We ran DFT (r2SCAN) on the (10-11) facet of Al5Ba2InSr3 (space group P-6m2) (terminated by Ba (out of BaAl), with half a layer of Sr and InAl3 beneath) and found that its E_vac − EF is 2.14 eV.

We ran PBEsol+D3(BJ)+SOC on NiAs-type barium monoxide (+2.4% uniaxial deformation along [1-100]) and found that its wavenumber of the lowest-lying optical phonon at the Brillouin zone centre (negative if imaginary) is 85.41 1/cm.

We ran r2SCAN+SOC on Cl8CrNa6 (space group I4/mmm) and found that its local orbital moment on Cr for spin quantisation along the c axis is -0.030 μB.

When TaNb2As (space group I-4) is calculated with DFT (r2SCAN), the C11 is 282 GPa, the C12 is 173 GPa, the C13 is 146 GPa, the C33 is 330 GPa, the C44 is 70.8 GPa and the C66 is 113 GPa.

We ran DFT-LDA on C6H10ClNO2 (space group P-1) and found that its calculated Eg (direct) is 5.231 eV.

When the (101) facet of Al6Pd2Pt (space group Immm) is calculated with PET-MAD, on structures that it relaxed and DFT didn't (remark: on (101), O next to Al, H to Pt), the dissociation barrier of adsorbed H2O (MLIP, on MLIP-relaxed structures) is 0.37 eV, the energy of the H2O dissociation transition state, optimised and evaluated with a machine-learned interatomic potential is -0.36 eV and the machine-learned force field (MLFF) energy of side-by-side H2O dissociation products at MLFF-optimized geometries is -1.19 eV.

When CrNi2Pd6 (space group Fmmm) is calculated with r2SCAN+SOC, the local orbital moment on Ni for spin quantisation along the c axis is 0.087 μB and the orbital contribution to the Ni magnetic moment with spins oriented along the a axis is 0.088 μB.

We ran DFT (PBEsol) on Cd3ZnTeS3 (space group Pmm2) and found that its isotropic shear modulus μ (Hill approximation) is 19.17 GPa, its aggregate Young's modulus Y (VRH) is 51.83 GPa, its frequency of the highest optical mode at Γ in the computed cell is 287.6 1/cm, its enthalpy of mixing ΔH_mix from the Pmm2 end members Cd3ZnS4 and Cd3ZnTe4 is 21.70 meV per atom, its Poisson's ratio (Voigt–Reuss–Hill average) is 0.352 and its polycrystalline longitudinal elastic wave velocity vl is 4.046 km/s.